Simulation summary

formula & space group & system & functional & remark & result \\
\hline
triclinic Bi$_{5}$MnFe$_{4}$O$_{15}$ & P1 & - & r2SCAN+U & - & effective density of states for holes at T = 300 K 4.4e+20 cm⁻³; valence-band separation E$_{v1}$ − E$_{v2}$ within the VBM spin channel 0.44 eV; energy distance to the opposite-spin VBM 0.01 eV \\
monoclinic Mg$_{2}$Si$_{2}$AsP$_{3}$ & C2 & C atom occupying an As lattice site (C$_\text{As}$), in the growth that favours it most & r2SCAN with HSE06 band edges & further charges may be stable & defect formation energy with E$_{F}$ halfway between the VBM and CBM 2.39 eV \\
monoclinic RbKZnSn & P2$_{1}$/m & +3.6% biaxial strain in the (001) plane & HSE06 hybrid DFT & - & lowest q = 0 optical phonon frequency ν$_{opt}$ (minus sign if imaginary) 39.62 cm^-1 \\
Sr5Ti5O13 & P4/m & - & r2SCAN meta-GGA & - & formation energy per atom -3.2 eV/atom \\
monoclinic C$_{6}$H$_{7}$N$_{3}$O & C2/c & - & r2SCAN+rVV10 shifted to the HSE06 gap & - & n$_{b}$(589 nm) 1.61; RI at 589 nm (4° from the c axis) 1.87; refractive index at 589 nm for light polarized almost perpendicular to the bc plane 1.99 \\
Mg2Rh & I4/mmm & (110) surface, 8.9 Å film & r2SCAN+rVV10 & - & work function φ 4.1 eV \\
orthorhombic Fe$_{3}$Au$_{5}$ & Cmmm & - & DFT (PBEsol) & - & formation energy per atom 0.2 eV/atom \\
tetragonal Hf$_{2}$Au$_{3}$ & I4/mmm & - & r2SCAN+rVV10 & - & plasma energy along the a direction 3.88 eV; b-axis plasma frequency 3.88 eV; plasma frequency along the c axis 2.06 eV; largest principal value of the plasma frequency tensor 3.88 eV \\
orthorhombic La$_{4}$ZnSn$_{3}$ & Pmm2 & - & r2SCAN meta-GGA & - & bulk resistivity times mean free path along the axis where the product is largest 467 ×10⁻¹⁶ Ω m² \\
hexagonal Zr$_{6}$FeAl$_{2}$H$_{10}$ & P$\bar{6}$2c & - & r2SCAN meta-GGA & - & per-atom electron population of the occupied Zr(4d) states 3.1; centre of gravity of the occupied Zr 4d states with respect to the Fermi energy -2.86 eV; per-atom electron population of the occupied Fe(3d) states 6.9; centre of gravity of the occupied Fe 3d states with respect to the Fermi energy -2.14 eV; per-atom electron population of the occupied Al(3p) states 2.3; centre of gravity of the occupied Al 3p states with respect to the Fermi energy -2.27 eV \\
tetragonal YFe$_{2}$Si$_{2}$B & P4/mmm & - & r2SCAN meta-GGA & - & single-crystal elastic constant C11 309 GPa; single-crystal elastic constant C12 86.4 GPa; single-crystal elastic constant C13 54.1 GPa; single-crystal elastic constant C33 317 GPa; single-crystal elastic constant C44 89.2 GPa; single-crystal elastic constant C66 33.7 GPa \\
C12H14N2O2S & P21 & - & r2SCAN+rVV10 & - & average volume per atom 9 Å^3/atom \\
monoclinic Ag$_{4}$Pb$_{2}$Se$_{3}$S$_{3}$ & Cm & 1 + 1 superlattice & DFT (PBEsol) & - & formation energy per atom -0.1 eV/atom \\
orthorhombic SrMn$_{2}$OTe$_{2}$ & Pmmn & - & r2SCAN+rVV10 & - & modulus of elasticity in shear 20 GPa; Young's modulus E 51 GPa \\
ReO3-type ScF$_{3}$ & - & Zn atom occupying a Sc lattice site (Zn$_\text{Sc}$), in the growth that favours it most & r2SCAN with HSE06 band edges & - & defect formation energy with E$_{F}$ halfway between the VBM and CBM -0.39 eV \\
CdSnF6 & R-3 & O on F's site, in the growth that favours it most & r2SCAN with HSE06 band edges & - & defect formation energy with E$_{F}$ halfway between the VBM and CBM 2.19 eV \\
CaAl2C2 & P-3m1 & - & derived from diffusion Monte Carlo on cohesion (with LDA's fixed nodes) and from the RPA on formation and cohesion (on r2SCAN's orbitals) & - & cohesive-energy deficit in the random-phase approximation (RPA) 0.33 eV/atom \\
Na2TlNiO4 & P2/m & - & r2SCAN+U & - & minimum nickel–oxygen bond distance d$_{min}$ 1.91 angstrom; minimum thallium–oxygen bond distance d$_{min}$ 2.20 angstrom; minimum sodium–oxygen bond distance d$_{min}$ 2.31 angstrom \\
tetragonal Mn$_{3}$Sb & I4/mmm & - & r2SCAN meta-GGA & - & largest local moment 3.72 Bohr magnetons; μ_0M_s 0.00 T; spin polarization ratio at the Fermi energy (absolute value) 0.00 %; magnetic energy difference ΔE = E$_{other}$ − E$_{FM}$ (lowest-energy other order) -85 meV per magnetic atom \\
trigonal La$_{2}$Ga$_{6}$Sn & P$\bar{3}$m1 & - & r2SCAN meta-GGA & - & d$_{NN}$(Ga–Ga) 2.66 angstrom; minimum gallium–tin bond distance d$_{min}$ 2.85 angstrom; minimum lanthanum–gallium bond distance d$_{min}$ 3.28 angstrom \\
monoclinic Fe$_{2}$PdNi$_{6}$ & C2/m & - & SevenNet-0 (machine-learned potential) & - & average volume per atom 11 Å^3/atom \\
rock-salt PbTe & Fm$\bar{3}$m & Pb hopping between interstitial positions, ion charge: 2, path: the easiest & r2SCAN+rVV10 on a learned potential's paths & - & migration energy 0.58 eV \\
tetragonal TaNb$_{14}$Zn & P4/mmm & - & r2SCAN meta-GGA & - & per-atom electron population of the occupied Ta(5d) states 3.9; centre of gravity of the occupied Ta 5d states with respect to the Fermi energy -1.79 eV; per-atom electron population of the occupied Nb(4d) states 4.3; centre of gravity of the occupied Nb 4d states with respect to the Fermi energy -1.76 eV; per-atom electron population of the occupied Zn(3d) states 9.9; centre of gravity of the occupied Zn 3d states with respect to the Fermi energy -7.15 eV \\
rhombohedral CuScSi$_{2}$O$_{6}$ & R32 & - & DFT (PBEsol) & doubtful & hole conductivity effective mass (directional harmonic mean) 3.546 m₀ \\